{"compound": "tetragonal AuCs4Se", "space_group": "I41/amd", "method": "r²SCAN", "volume of the conventional unit cell [Å³]": 1250, "number of atoms in the cell": 24, "volume per atom [Å³]": 52.10}
{"compound": "rhombohedral AuClCsRb", "space_group": "R3m", "method": "r²SCAN", "volume of the conventional unit cell (hexagonal axes) [Å³]": 505.7, "number of atoms in the cell": 12}